Compound  Space group  Functional  ρ [g/cc]  Energy above the convex hull of competing phases [meV atom⁻¹]  Crystal binding energy relative to isolated atoms [eV per atom]  DOS at EF [per eV per atom]
MgPd5P4  P2/m  r2SCAN+rVV10  7.21  168  4.23  0.39